First-principles data

r2SCAN+rVV10 gives a-Al2O3–GeO2 (33.3 mol% Al2O3, 66.7 mol% GeO2) (remark: a learned potential made the glass) a clamped-ion relative permittivity of 2.93 and a static dielectric constant of 8.01. r2SCAN meta-GGA predicts that LaScMgGa (F-43m) has a wavelength of the reflectance dip of 420 nm and a reflectivity at the dip wavelength of 53 %. r2SCAN meta-GGA predicts that Sc8CTe3S3 (R-3m) has an elastic constant C11 of 139 GPa, an elastic constant C12 of 35.5 GPa, an elastic constant C13 of 42.9 GPa, an elastic constant C33 of 138 GPa, an elastic constant C44 of 52.6 GPa and an elastic constant C14 of -13.5 GPa. r2SCAN+rVV10 gives a-SiO2–ZnO (68 mol% SiO2, 32 mol% ZnO) (remark: a learned potential made the glass) a harmonic specific heat at 500 K of 0.811 J g⁻¹ K⁻¹ and a harmonic specific heat at 600 K of 0.857 J g⁻¹ K⁻¹. r2SCAN meta-GGA predicts that La4ScMg5 (P4/mmm) has a nearest-neighbour bond length d(Sc–Mg) of 3.18 Å and a nearest-neighbour bond length d(La–Mg) of 3.42 Å. r2SCAN meta-GGA predicts that TiTaNb (P3m1) has a ΔH_f of 0.03 eV/atom. r2SCAN0 predicts that α-SnSe (Pnma) (on the r2SCAN+rVV10 structure) has a calculated band gap E_g of 1.81 eV. Experimentally, SnSe (Pnma) has a band gap of 0.9 eV (Pnma, indirect). r2SCAN meta-GGA predicts that K4PaO5 (P-1) has a m*_DOS (electrons) of 9.0 mₑ, an effective density of states for electrons at T = 300 K of 6.8e+20 cm^-3, a separation between the lowest conduction band and the next one of the same spin of 0.01 eV, a ΔE from CBM to opposite-spin CBM of 3.63 eV, a m_h* of 22 mₑ and a hole density-of-states effective mass of 7.2 mₑ.